DFT results

Q: What does rVV10 give for Ga2Sb2Te5Se [Cm]?
A: The ΔHf is -0.20 eV/atom.